Calculated properties

crystal  space group  method  result
cubic BaMoO₃  Fm3̄m  r2SCAN+U  total spin moment 1.0 μB per formula unit
CaZrAs  Cmme  r²SCAN  magnetic moment 0.00 μB per formula unit
rhombohedral Mo₂Ag₅Zn₁₃  R3̄m  r²SCAN  net magnetic moment 0.00 μB per formula unit
monoclinic Ca₂MgRhO₆  C2/m  r²SCAN  magnetic moment 0.00 μB/formula unit
hexagonal MgPt₃TlSb  P6₃/mmc  r2SCAN+rVV10  total spin moment per formula unit 0.00 μB
fluorite-type copper dialuminide  Fm3̄m  r2SCAN+rVV10  magnetic moment per formula unit 0.00 μB
Cr7Te8  C2/m  GGA-PBEsol  total magnetic moment 23.44 μB per formula unit
Mg3TeO6  Ia-3  r²SCAN  magnetic moment per formula unit 0.00 μB